First-principles data

BaCuZnSn₂ (I4̄m2) | r²SCAN | n(Sn 5s) per atom summed over filled states: 1.6 | mean energy of the filled tin 5s states measured from the Fermi level: -7.44 eV | n(Sn 5p) per atom summed over filled states: 3.6 | mean energy of the filled tin 5p states measured from the Fermi level: -2.45 eV
monoclinic RbTaO₃ | r²SCAN | electron density-of-states effective mass: 4.7 m_0 | effective density of states in the conduction band at 300 K: 2.5e+20 per cm³ | energy offset of the second conduction band from the first: 0.46 eV | mh: 11 m_0 | density of states effective mass of holes: 13 m_0 | Nv at 300 K: 1.2e+21 per cm³
ordered AlP₀.₂₅As₀.₃₇₅Sb₀.₃₇₅ (Cm) | vdW-DF2 | theoretical maximum gap around the Fermi energy: 0.992 eV | theoretical energy gap between occupied and unoccupied states: 0.992 eV
BaCuF₄ (Cmc2₁) | r2SCAN and HSE06 | k²_max (thickness-shear mode): 8.8 % | maximum effective transverse piezoelectric coefficient e31,f: 0.67 C m⁻² | energy harvesting figure of merit in the optimum orientation: 4.8 GPa